DFT results

rhombohedral AgInS₂ (silver indium sulfide) (#166), (112̄0) surface, AgInS₂-terminated, with AgInS₂ beneath; DFT-r2SCAN; surface energy γ: 0.40 J m⁻²